Calculated properties

Within r²SCAN, Zn3Al2 in R-3m is found to have an imaginary part of the interband dielectric function at 3 eV of 7.1 and an imaginary part of the interband dielectric function at 5 eV of 1.8.